According to PBEsol, K₂Li₂MoO₄ [C2/m, no. 12] has a unit cell volume of 231.3 Å³ and a number of formula units Z of 2. According to rev-vdW-DF2, GeMg₂O₄Sn [Cm, no. 8] has a cell volume V of 208.1 Å³ and a number of formula units Z of 2.